First-principles data

Ca3Mg4Au4 (Immm) was studied in r2SCAN, where its Re(ε) at 633 nm equals -15 and its ε2 at 633 nm equals 10.
YMgAgCd (F-43m) was studied in r2SCAN, where its Re(ε) at 633 nm equals -3.2 and its ε2 at 633 nm equals 6.6.
Within r2SCAN, Ni12B5As (Immm) is found to have a Re(ε) at 633 nm of -6.2 and an ε2 at 633 nm of 19.
MgHf3In4 (Pmna) was studied in r2SCAN, where its Re(ε) at 633 nm equals 2.3 and its ε2 at 633 nm equals 24.
Y2MnGaC (P4/mmm) was studied in r2SCAN, where its Re(ε) at 633 nm equals 5.0 and its ε2 at 633 nm equals 17.
LiAuAl (P6_3/mmc) was studied in r2SCAN, where its Re(ε) at 633 nm equals -21 and its ε2 at 633 nm equals 14.
Within r2SCAN, Ru2MoSi (P4/mmm) is found to have a Re(ε) at 633 nm of 14 and an ε2 at 633 nm of 34.
Within r²SCAN+rVV10, PuTe2 (P4/nmm) is found to have a Re(ε) at 633 nm of 1.7 and an ε2 at 633 nm of 5.7.
Within r2SCAN, Ti2NbMo (F-43m) is found to have a Re(ε) at 633 nm of -1.7 and an ε2 at 633 nm of 22.
Sn2AsSe (I4_1/amd) was studied in r²SCAN+rVV10, where its Re(ε) at 633 nm equals 7.8 and its ε2 at 633 nm equals 40.
Within r2SCAN, Ba4PtCu3 (Pmm2) is found to have a Re(ε) at 633 nm of -3.1 and an ε2 at 633 nm of 11.
Within r2SCAN, Ba2PtGa7 (P-4m2) is found to have a Re(ε) at 633 nm of -5.5 and an ε2 at 633 nm of 24.
Within r2SCAN, Ta3VCr8 (P3m1) is found to have a Re(ε) at 633 nm of 11 and an ε2 at 633 nm of 40.
Ti4GePN2 (P-6m2) was studied in r2SCAN, where its Re(ε) at 633 nm equals -1.8 and its ε2 at 633 nm equals 25.
BaYCuSi3 (Fmmm) was studied in r2SCAN, where its Re(ε) at 633 nm equals 6.4 and its ε2 at 633 nm equals 16.
Sc3Ni2Ag (P4/mmm) was studied in r2SCAN, where its Re(ε) at 633 nm equals -1.3 and its ε2 at 633 nm equals 6.2.